Simulation summary

tetragonal YBiCu2O2S2 (space group P4mm, #99) was studied in DFT-r2SCAN, where its volume equals 15.6 Å³/atom.
tetragonal Eu3Ta2N6 (space group I4/mmm, #139) was studied in DFT-r2SCAN, where its colour CIELAB (L*) equals 60, its colour CIELAB (a*) equals -2, its colour CIELAB (b*) equals 3 and its colour CIELAB (C*) equals 4.
monoclinic Sr2In2Bi2Sb (space group C2/m, #12) was studied in r2SCAN+rVV10, where its elastic constant (C11) equals 72.6 GPa, its elastic constant (C12) equals 9.0 GPa, its elastic constant (C13) equals 21.2 GPa, its elastic constant (C22) equals 58.1 GPa, its elastic constant (C23) equals 24.7 GPa and its elastic constant (C33) equals 58.2 GPa.
orthorhombic Mg2AgGaS4 (space group Fmm2, #42) was studied in DFT-HSE06, where its onset of strong absorption (10 per μm) equals 4.427 eV, its reflectance at 589 nm equals 14.03 %, its refractive index at 589 nm equals 2.198, its extinction coefficient at 589 nm equals 0.000, its refractive index at 193 nm equals 2.652 and its extinction coefficient at 193 nm equals 0.931.
Within DFT-r2SCAN, LaYRu2Ga2 (space group P-3m1) is found to have a reflectance (450 nm) of 58 %, a reflectance (550 nm) of 62 %, a reflectance (633 nm) of 65 % and a reflectance (650 nm) of 65 %.
Within r2SCAN with HSE06 band edges, N substituting for S (N_S) in monoclinic Ag2HgGeS4 (space group Pc, #7) (Wyck. 2a, frac. coords. 0.61 0.12 0.99, most defect-favoring growth limit) (remark: further charges may be stable) is found to have a formation energy with Fermi level in mid gap of 3.14 eV.
ZnGa2S2TeSe (space group P1) was studied in DFT-HSE06, where its lattice constant a equals 5.578 Å, its lattice constant b equals 5.601 Å, its lattice constant c equals 6.591 Å, its density equals 4.620 g/cm³, its mean distance to the nearest neighbour equals 2.370 Å and its longest distance from Ga to its first shell of neighbours equals 2.602 Å.
monoclinic CsHgBeF6 (space group C2, #5) was studied in r2SCAN shifted to the HSE06 gap, where its refractive index at long wavelengths equals 1.64, its electronic permittivity equals 2.70, its birefringence at long wavelengths equals 0.127, its birefringence at 589 nm equals 0.547 and its onset of direct absorption at 1 per μm equals 2.06 eV.
cubic Cd4Se3S (space group P-43m, #215) was studied in G0W0@r2SCAN (with r2SCAN's spin-orbit coupling added), where its calculated least direct gap by G0W0 with spin-orbit coupling equals 1.73 eV and its calculated excess of the least direct gap over the band gap by G0W0 with spin-orbit coupling equals 0.00 eV.
Sr2YBiCu2O7 (space group Ima2) was studied in r2SCAN+U, where its calculated band gap equals 1.17 eV.
cubic Pb2Pm2O7 (space group Fd-3m, #227) was studied in DFT-r2SCAN, where its nearest neighbours (Pb–O) equals 2.17 Å and its nearest neighbours (Pm–O) equals 2.35 Å.
Within DFT-r2SCAN, monoclinic GaAl2N3 (space group Cm, #8) is found to have a rms displacement along one axis at 298 K (Ga) of 0.056 Å, a rms displacement along one axis at 298 K (Al) of 0.056 Å and a rms displacement along one axis at 298 K (N) of 0.059 Å.
Within DFT-r2SCAN, Sr4MgRh3O12 (space group Im-3m) is found to have a volume of 12.2 Å³/atom.
orthorhombic MgTa2N4 (space group Cmcm, #63) was studied in DFT-r2SCAN, where its gap slope with pressure equals -15.1 meV/GPa, its calculated gap slope with log volume equals 3.26 eV, its calculated least direct gap slope with log volume equals 2.63 eV and its hydrostatic bulk modulus equals 217 GPa.
Within HSE06 with spin–orbit coupling, holes in CaUO4 (space group R-3m) is found to have a Seebeck coefficient at 900 K (doping 1e+18 per cm³) of 871 μV/K, a Seebeck coefficient at 900 K (doping 1e+19 per cm³) of 672 μV/K, a Seebeck coefficient at 900 K (doping 1e+20 per cm³) of 474 μV/K and a Seebeck coefficient at 900 K (doping 1e+21 per cm³) of 274 μV/K.
Sr2ZnGa2 (space group C2/m) was studied in DFT-r2SCAN, where its unscreened plasma energy of free electrons equals 2.82 eV, its least unscreened plasma energy over polarisations equals 2.32 eV, its lowest plasmon equals 11.54 eV, its plasmonic quality −ε1/ε2 at 633 nm equals 0.07, its sunlight absorbed by an opaque piece equals 45 % and its daylight through a 10 nm film equals 30 %.
hexagonal Gd2O3 (space group P-3m1) was studied in DFT-r2SCAN, where its largest spin moment on one atom equals 6.906 μB.
Within DFT-PBEsol, orthorhombic CuAg2SbTe4 (space group Cmmm, #65) is found to have a density of states within about 0.4 eV of the Fermi level of 0.471 states/eV per atom, a shear modulus (Hill average) of 25.61 GPa, a Young's modulus (Hill average) of 68.75 GPa, a highest zone-centre vibration of the computed cell of 140.7 cm⁻¹, a Poisson's ratio (Hill average) of 0.342 and a longitudinal speed of sound in a polycrystal of 3.679 km/s.
Pt2Mg3Ag3 (space group R-3m) (1 + 1 superlattice) was studied in PET-OMat-S (machine-learned potential), where its bulk modulus equals 95 GPa.
Within r2SCAN+rVV10, P63/mmc MnAs(10-11) on Cmcm BaPdS2(110) is found to have a shortest distance across of 2.36 Å and an interface dipole of 0.337 eV.
Within DFT-r2SCAN, Ti2Ru5AlB2 (space group P4/mbm) is found to have a colour CIELAB (L*) of 78, a colour CIELAB (a*) of 0.00, a colour CIELAB (b*) of 0.00 and a colour CIELAB (C*) of 0.00.
Within DFT-r2SCAN, monoclinic Ti5VC4 (space group C2/m, #12) is found to have a colour CIELAB (L*) of 74, a colour CIELAB (a*) of 3, a colour CIELAB (b*) of 2 and a colour CIELAB (C*) of 3.
Within DFT-r2SCAN, La2Zn6Si3 (space group P-62m) is found to have an absorption of a small sphere in water (400 to 700 nm) of 9.3 μm²/μm³ and an absorption of a small sphere in water (700 to 1350 nm) of 2.7 μm²/μm³.
triclinic Li2W2O7 (space group P-1, #2) was studied in r2SCAN shifted to the HSE06 gap, where its refractive index at long wavelengths equals 1.98, its electronic permittivity equals 3.92, its refractive index at 589 nm equals 2.03, its birefringence at long wavelengths equals 0.107, its birefringence at 589 nm equals 0.115 and its Abbe number equals 30.